monoclinic Ta2Nb4C3 (tantalum niobium carbide) (space group Cm, No. 8) by DFT-PBE -> volume of the unit cell (Z = 2) 254.7 Å³, volume per atom 14.15 Å³
CuZn2GaTe4 (space group I-4) by r²SCAN+rVV10 -> volume of the unit cell 439.8 Å³, number of formula units Z 2
rhombohedral LaScH6 (lanthanum scandium hydride) (space group R-3m, No. 166) by DFT-PBE -> volume of the unit cell (hexagonal axes) 212.3 Å³, number of formula units Z 3
ScInCS (space group P2/m) by DFT-PBEsol -> volume of the unit cell (Z = 2) 125.3 Å³
orthorhombic intermetallic LaNiGa2 (space group Cmmm, No. 65) by DFT-r2SCAN -> volume of the unit cell (16 atoms) 315.8 Å³
monoclinic Li2CO3 (space group C2/m, No. 12) by DFT-r2SCAN -> volume of the unit cell 211.4 Å³, number of atoms in the cell 24
rock-salt ZrC (space group Fm-3m) by AM05 -> volume of the unit cell (Z = 4) 101.6 Å³
AuMn (space group Pm-3m) by DFT-r2SCAN (remark: not the ground state) -> volume of the unit cell (2 atoms) 33.05 Å³
tetragonal intermetallic InNbPt2 (space group P4/mmm, No. 123) by TPSS -> volume of the unit cell (Z = 1) 68.11 Å³
Y2NO (space group R-3m) by DFT-HSE06 -> volume of the unit cell (hexagonal axes) 168.7 Å³, number of atoms in the cell 12, volume per atom 14.06 Å³
orthorhombic Cs2LiGaAs2 (cesium lithium gallium arsenide) (space group Ibam, No. 72) by HSE06+D3 -> volume of the unit cell (24 atoms) 645.8 Å³
cubic intermetallic Ni2NbAl (space group Fm-3m, No. 225) by BLYP -> volume of the unit cell (16 atoms) 223.2 Å³, volume per atom 13.95 Å³
monoclinic Rb2PuZrSe4 (rubidium plutonium zirconium selenide) (space group P2/m, No. 10) by r²SCAN+rVV10 -> volume of the unit cell 234.0 Å³, number of formula units Z 1, volume per atom 29.25 Å³
monoclinic LuScCl3 (lutetium scandium chloride) (space group C2/m, No. 12) by HSEsol -> volume of the unit cell (Z = 4) 460.4 Å³, volume per atom 23.02 Å³
tetragonal Rb4RuO4 (rubidium ruthenium oxide) (space group I4/m, No. 87) by DFT-r2SCAN -> volume of the unit cell 374.2 Å³, number of formula units Z 2, volume per atom 20.79 Å³
monoclinic Tl3Pb2CrSe6 (thallium lead chromium selenide) (space group C2/m, No. 12) by r²SCAN+rVV10 -> volume of the unit cell (24 atoms) 637.9 Å³
tetragonal Cs2Na2OIBr (space group I4mm, No. 107) by DFT (LDA) -> volume of the unit cell 421.0 Å³, number of formula units Z 2, volume per atom 30.07 Å³
infinite-layer YNiO2 by optPBE-vdW -> volume of the unit cell (Z = 1) 46.98 Å³
tetragonal intermetallic WAl (space group P4/nmm, No. 129) by DFT-PBEsol -> volume of the unit cell 60.88 Å³, number of formula units Z 2
tetragonal K2ZnGeS4 (space group I-4, No. 82) by DFT-r2SCAN -> volume of the unit cell 402.4 Å³, number of formula units Z 2
Ge3As4 (space group P63/m) by DFT-r2SCAN -> volume of the unit cell 377.4 Å³, number of formula units Z 2
orthorhombic Sn2CuO3 (tin copper oxide) (space group Cmm2, No. 35) by PBE+D3(BJ) -> volume of the unit cell (Z = 4) 396.8 Å³
Ru2Ag (space group P-6m2) by PET-OMat-S (machine-learned potential) -> volume of the unit cell (Z = 2) 90.23 Å³
monoclinic ErNb3C4 (erbium niobium carbide) (space group P2/c, No. 13) by DFT-r2SCAN -> volume of the unit cell 192.5 Å³, number of atoms in the cell 16, volume per atom 12.03 Å³
tetragonal Al2MoO6 (aluminum molybdenum oxide) (space group P4_2/mnm, No. 136) by DFT-r2SCAN -> volume of the unit cell 172.5 Å³, number of atoms in the cell 18, volume per atom 9.585 Å³
rhombohedral intermetallic WNbMo3 (space group R3m, No. 160) by DFT-HSE06 -> volume of the unit cell (hexagonal axes, 15 atoms) 238.6 Å³
CS2 (space group Pbcn) by SevenNet-l3i5+D3(BJ) (machine-learned potential) -> volume of the unit cell (Z = 4) 320.3 Å³
monoclinic HfZrS4 (hafnium zirconium sulfide) (space group P2/m, No. 10) by r²SCAN+rVV10 -> volume of the unit cell 274.5 Å³, number of formula units Z 2
Na2NiIO6 (space group C2/c) by r²SCAN+U -> volume of the unit cell 470.8 Å³, number of atoms in the cell 40
hexagonal TaNbW2S4Se4 (space group P-6m2, No. 187) by GFN1-xTB (tight binding) -> volume of the unit cell 209.0 Å³, number of formula units Z 1
L12 FePd3 (space group Pm-3m) by r²SCAN+rVV10 -> volume of the unit cell 57.06 Å³, number of formula units Z 1, volume per atom 14.27 Å³
orthorhombic intermetallic Y2Au2Sn (space group Immm, No. 71) by MACE-MPA-0 (machine-learned potential) -> volume of the unit cell 242.3 Å³, number of atoms in the cell 10